With MACE-MPA-0 (machine-learned potential), we obtain for Na₂ClI (R3̄m, #166) a unit cell volume (hexagonal axes, 12 atoms) of 348.2 Å³ and a volume per atom of 29.01 Å³.

Calculations on LiAgInTaTe₄ (P222, #16) with PET-OMAD-S (machine-learned potential) yield a cell volume of 244.5 Å³ and a number of formula units Z of 1.

Calculations on SiGe₇ (P4̄m2, #115) with Tersoff (force field) yield a volume of the unit cell of 178.2 Å³, a number of formula units Z of 1 and a volume per atom of 22.28 Å³.

Calculations on Y₆In₃O₂ (I4/mmm, #139) with MACE-MPA-0 (machine-learned potential) yield a conventional cell volume of 545.3 Å³ and a number of atoms in the cell of 22.

Calculations on ZnHf₆N₃ (P2₁/m, #11) with r2SCAN yield a unit cell volume of 304.8 Å³, a number of formula units Z of 2 and a volume per atom of 15.24 Å³.

Calculations on La₆Ga₂NF (Fm3̄m, #225) with r2SCAN+rVV10 yield a volume of the conventional unit cell (40 atoms) of 1016 Å³.

With PBEsol, we obtain for copper disulphide (Pnnm, #58) a unit cell volume (6 atoms) of 94.44 Å³.

Calculations on NiSiAs (F4̄3m, #216) with PBE yield a unit cell volume of 187.3 Å³ and a number of atoms in the cell of 12.